{"compound": "Rh2HfLa", "space_group": "Cmcm", "method": "DFT (r2SCAN)", "energy above the hull (EAH) [meV per atom]": 50, "cohesive energy [eV/atom]": 6.12, "electronic density of states at the Fermi level N(EF) [per eV per atom]": 0.58, "unrenormalised electronic heat capacity coefficient [mJ/(mol K²)]": 5.48, "density ρ [g cm⁻³]": 10.55, "E_form (SOC) [eV/atom]": -0.831}
{"compound": "GaCuMg2Se4", "space_group": "I-42m", "method": "DFT (PBEsol)", "frequency of the lowest Γ-point optical mode (negative values denote imaginary frequencies) [cm⁻¹]": 60.74, "average linear thermal expansion coefficient at 300 K [×10⁻⁶ K⁻¹]": 5.619, "thermodynamic Grüneisen parameter γth at 300 K": 0.596, "isobaric heat capacity at 300 K [J/(mol K)]": 186.88, "entropy (298.15 K) [J/(mol K)]": 281.84}
{"compound": "Rh3ScLa2Ge4", "space_group": "P-4m2", "method": "DFT (r2SCAN)", "energy above the hull (EAH) [meV per atom]": 90, "cohesive energy [eV/atom]": 5.28, "electronic density of states at the Fermi level N(EF) [per eV per atom]": 0.55, "unrenormalised electronic heat capacity coefficient [mJ/(mol K²)]": 13.0, "density ρ [g cm⁻³]": 7.75}
{"compound": "InLa", "space_group": "P4/mmm", "method": "DFT (r2SCAN)", "energy above the hull (EAH) [meV per atom]": 21, "cohesive energy [eV/atom]": 3.80, "electronic density of states at the Fermi level N(EF) [per eV per atom]": 0.61, "unrenormalised electronic heat capacity coefficient [mJ/(mol K²)]": 2.86, "density ρ [g cm⁻³]": 6.87}
{"compound": "Ca5Ge3", "space_group": "I4/mcm", "method": "DFT (r2SCAN)", "constant-volume heat capacity at 50 K [J/(mol K)]": 65.6, "constant-volume heat capacity at 100 K [J/(mol K)]": 140.0, "constant-volume heat capacity at 200 K [J/(mol K)]": 180.8, "constant-volume heat capacity at 298 K [J/(mol K)]": 191.2, "constant-volume heat capacity at 600 K [J/(mol K)]": 197.6, "constant-volume heat capacity at 1000 K [J/(mol K)]": 198.4}
{"compound": "ordered Hg0.25Cd0.75Te", "space_group": "P-43m", "method": "r2SCAN+rVV10", "constant-volume heat capacity at 50 K [J/(mol K)]": 27.6, "constant-volume heat capacity at 100 K [J/(mol K)]": 41.4, "constant-volume heat capacity at 200 K [J/(mol K)]": 47.4, "constant-volume heat capacity at 298 K [J/(mol K)]": 48.8, "constant-volume heat capacity at 600 K [J/(mol K)]": 49.6, "constant-volume heat capacity at 1000 K [J/(mol K)]": 49.8}
{"compound": "Al2Ag3Cu3Ni2", "space_group": "Pm", "method": "PBEsol+DMFT", "linear specific heat coefficient γ [mJ/(mol K²)]": 25.26}
{"compound": "warwickite-type MgScO4B", "method": "DFT (r2SCAN)", "phonon entropy at 50 K [J/(mol K)]": 2.8, "phonon entropy at 100 K [J/(mol K)]": 16.8, "phonon entropy at 200 K [J/(mol K)]": 58.8, "phonon entropy at 298 K [J/(mol K)]": 98.7, "phonon entropy at 600 K [J/(mol K)]": 193.2, "phonon entropy at 1000 K [J/(mol K)]": 274.4}
{"compound": "AlTi3Co4", "space_group": "Im-3m", "method": "PBEsol+DMFT", "linear specific heat coefficient γ [mJ/(mol K²)]": 44.304}
{"compound": "Zn2La3Ge4", "space_group": "C2/m", "method": "DFT (r2SCAN)", "energy above the hull (EAH) [meV per atom]": 53, "cohesive energy [eV/atom]": 4.12, "electronic density of states at the Fermi level N(EF) [per eV per atom]": 0.33, "unrenormalised electronic heat capacity coefficient [mJ/(mol K²)]": 7.11, "density ρ [g cm⁻³]": 6.76}
{"compound": "ZrHfSc2As4", "space_group": "P2/m", "method": "DFT (r2SCAN)", "energy above the hull (EAH) [meV per atom]": 17, "cohesive energy [eV/atom]": 5.36, "electronic density of states at the Fermi level N(EF) [per eV per atom]": 0.42, "unrenormalised electronic heat capacity coefficient [mJ/(mol K²)]": 8.00, "density ρ [g cm⁻³]": 6.78, "E_form (SOC) [eV/atom]": -1.414}
{"compound": "Ga3Co4Hf2", "space_group": "C2/m", "method": "DFT (r2SCAN)", "energy above the hull (EAH) [meV per atom]": 68, "cohesive energy [eV/atom]": 4.82, "electronic density of states at the Fermi level N(EF) [per eV per atom]": 0.32, "unrenormalised electronic heat capacity coefficient [mJ/(mol K²)]": 6.75, "density ρ [g cm⁻³]": 10.56, "E_form (SOC) [eV/atom]": -0.365}
{"compound": "WMnC2", "space_group": "P6_3/mmc", "method": "PBEsol+DMFT", "linear specific heat coefficient γ [mJ/(mol K²)]": 8.012}
{"compound": "InPd12La4", "space_group": "Im-3m", "method": "DFT (r2SCAN)", "energy above the hull (EAH) [meV per atom]": 0.0, "cohesive energy [eV/atom]": 4.79, "electronic density of states at the Fermi level N(EF) [per eV per atom]": 0.32, "unrenormalised electronic heat capacity coefficient [mJ/(mol K²)]": 12.8, "density ρ [g cm⁻³]": 9.84}
{"compound": "SrLa3Bi4", "space_group": "P2/c", "method": "r2SCAN+rVV10", "energy above the hull (EAH) [meV per atom]": 54, "cohesive energy [eV/atom]": 4.28, "electronic density of states at the Fermi level N(EF) [per eV per atom]": 0.59, "unrenormalised electronic heat capacity coefficient [mJ/(mol K²)]": 11.04, "density ρ [g cm⁻³]": 7.52, "E_form (SOC) [eV/atom]": -1.206}
{"compound": "hcp nickel (Ni)", "space_group": "P6_3/mmc", "method": "PBEsol+DMFT", "linear specific heat coefficient γ [mJ/(mol K²)]": 28.43, "observed": "Ni (Fm-3m): Sommerfeld coefficient = 7 mJ/(mol K²) (ferromagnetic state, below Curie temperature)"}
{"compound": "KMnP2Se7", "space_group": "P1", "method": "r2SCAN+rVV10", "energy above the hull (EAH) [meV per atom]": 40, "cohesive energy [eV/atom]": 3.24, "electronic density of states at the Fermi level N(EF) [per eV per atom]": 0.09, "unrenormalised electronic heat capacity coefficient [mJ/(mol K²)]": 2.4, "density ρ [g cm⁻³]": 4.02}
{"compound": "podlesnoite (BaCa2C2O6F2)", "method": "DFT (r2SCAN)", "constant-volume heat capacity at 50 K [J/(mol K)]": 43, "constant-volume heat capacity at 100 K [J/(mol K)]": 117, "constant-volume heat capacity at 200 K [J/(mol K)]": 192, "constant-volume heat capacity at 298 K [J/(mol K)]": 228, "constant-volume heat capacity at 600 K [J/(mol K)]": 280, "constant-volume heat capacity at 1000 K [J/(mol K)]": 304}
{"compound": "Cr3HfC2N2", "space_group": "P-1", "method": "PBEsol+DMFT", "linear specific heat coefficient γ [mJ/(mol K²)]": 12.136}
{"compound": "cubic perovskite BaMoO3", "space_group": "Pm-3m", "system": "-3% uniaxial strain along [111], other dimensions held", "method": "PBEsol+DMFT", "linear specific heat coefficient γ [mJ/(mol K²)]": 7.585}
{"compound": "tin(II) telluride (SnTe)", "space_group": "R3m", "method": "PET-OMAD-S (machine-learned potential)", "frequency of the lowest Γ-point optical mode (negative values denote imaginary frequencies) [cm⁻¹]": 30.54, "average linear thermal expansion coefficient at 300 K [×10⁻⁶ K⁻¹]": 15.70, "thermodynamic Grüneisen parameter γth at 300 K": 1.539, "isobaric heat capacity at 300 K [J/(mol K)]": 50.28, "entropy (298.15 K) [J/(mol K)]": 99.88, "observed": "SnTe (Fm-3m): linear thermal expansion coefficient = 21.3 10⁻⁶/K (298 K), heat capacity = 12.422 cal/(mol K) (298 K), standard entropy = 98.7 J/(mol K) (298 K)"}
{"compound": "Ga2IrSc", "space_group": "Cmcm", "method": "DFT (r2SCAN)", "energy above the hull (EAH) [meV per atom]": 27, "cohesive energy [eV/atom]": 5.00, "electronic density of states at the Fermi level N(EF) [per eV per atom]": 0.55, "unrenormalised electronic heat capacity coefficient [mJ/(mol K²)]": 5.12, "density ρ [g cm⁻³]": 9.35, "E_form (SOC) [eV/atom]": -0.789}
{"compound": "Mo3V3Ge2", "space_group": "R32", "method": "DFT (r2SCAN)", "energy above the hull (EAH) [meV per atom]": 0.0, "cohesive energy [eV/atom]": 5.19, "electronic density of states at the Fermi level N(EF) [per eV per atom]": 0.39, "unrenormalised electronic heat capacity coefficient [mJ/(mol K²)]": 7.44, "density ρ [g cm⁻³]": 8.64}
{"compound": "Mg10LaSr", "space_group": "Pmmm", "method": "DFT (r2SCAN)", "energy above the hull (EAH) [meV per atom]": 30, "cohesive energy [eV/atom]": 1.97, "electronic density of states at the Fermi level N(EF) [per eV per atom]": 0.54, "unrenormalised electronic heat capacity coefficient [mJ/(mol K²)]": 15.4, "density ρ [g cm⁻³]": 2.40}